Formula & Symmetry & Functional & Remark & Result \\
\hline
AlGa$_{3}$As$_{4}$ & P3m1, trigonal & DFT (r2SCAN) & - & unit cell volume 182.3 Å³; number of atoms in the cell 8 \\
CaMg6La & P-6m2 & BEEF-vdW & - & unit cell volume 220.1 Å³; number of formula units Z 1 \\
double perovskite Sr2AlTaO6 & Fm-3m & r2SCAN+D3(BJ)-ATM & - & unit cell volume 469.3 Å³; number of formula units Z 4; volume per atom 11.73 Å³ \\
ThOSe & P4/nmm, tetragonal & HSE06+D3 & - & unit cell volume (6 atoms) 110.0 Å³; volume per atom 18.33 Å³ \\
Ni$_{2}$ZnO$_{4}$ & Cmcm, orthorhombic & PET-OMat-S (machine-learned potential) & not the ground state & unit cell volume (Z = 4) 264.4 Å³ \\
MoBaAsO$_{6}$ & P$\bar{3}$1c, trigonal & DFT (r2SCAN) & - & unit cell volume (18 atoms) 261.6 Å³ \\
CsKAs3 & Fmmm & PET-MAD-S 1.6 (machine-learned potential) & - & unit cell volume 1447 Å³; number of atoms in the cell 40 \\
CrSrF$_{4}$ & I4/mcm, tetragonal & DFT (PBE) & - & unit cell volume (24 atoms) 366.2 Å³ \\
LiV2O4 & P2/m & MACE-MPA-0 (machine-learned potential) & - & unit cell volume (7 atoms) 77.49 Å³ \\
Bi$_{2}$Sc$_{2}$As$_{3}$I$_{3}$ & C2/m, monoclinic & PBE+D3(BJ) & - & unit cell volume (20 atoms) 580.3 Å³ \\
MoNbTa$_{2}$P$_{4}$ & P3m1, trigonal & DFT (r2SCAN) & - & unit cell volume (Z = 1) 123.9 Å³; volume per atom 15.49 Å³ \\
Al$_{8}$Sr$_{3}$Ba & P3m1, trigonal & DFT (r2SCAN) & - & unit cell volume 290.6 Å³; number of atoms in the cell 12 \\